compound & symmetry & theory & remark & magnetic moment per formula unit [μB] \\
\hline
La2Pd2Pb & P4/mbm & r²SCAN & - & 0.00 \\
Mn₃RhAs₄ & P2/m & r²SCAN & - & 11.74 \\
MnFeAl & Pnma & r²SCAN & - & 5.6 \\
Fe2Pd6Ag & C2/m & LDA & - & 7.79 \\
Na₂MnS₂ & Ibam & HISS & not the ground state & 5.0 \\
Ag₁₆Cu₈P₈TeS₃₁ & P1 & r²SCANh & - & 0.00 \\
CaMgCd & Amm2 & r²SCAN & - & 0.00 \\
IrCo₂PdGa₄ & R3̄m & GGA-PBEsol & another spin order may be lower & 1.50 \\
Cu15Ge4 & I-43d & r²SCAN & - & 0.00 \\
TiTaV₂O₆ & R3 & r²SCAN & another spin order may be lower & 5.0 \\
Ti₂FeIr & P4/mmm & LDA & - & 0.55 \\
4H-plumbous iodide & P6₃mc & optB86b-vdW & - & 0.00 \\
K₂GeH₆ & Fm3̄m & r²SCAN & - & 0.00 \\
sodium hexachlorozirconate(IV) & P3̄1m & HSE06+D3 & - & 0.00 \\
SrCoPoO₅ & C2/c & r²SCAN+U & - & 0.00 \\
Ag2Al13 & P-1 & r²SCAN & - & 0.00 \\
Na3MnCPO7 & P21/m & GGA-PBE & other calculations of this phase find no net moment & 5.00 \\
NaLaTi2O6 & R3 & r²SCAN & - & 0.00 \\
FeMnNi3 & Cmcm & SOGGA & another spin order may be lower & 8.01 \\
Mo₃Pd₅ & Pmm2 & r²SCAN & - & 0.00 \\
nickel diphosphide & I4/mmm & r²SCAN & - & 0.00 \\
Lu₃Pt₅Sn₂ & P6₃/mmc & r²SCAN & - & 0.00 \\
LiNiO2 & C2/m & GGA-PBE & other calculations of this phase find no net moment & 1.0 \\
Mo₈BS₁₆Br₃ & R32 & r²SCAN+rVV10 & - & 0.00 \\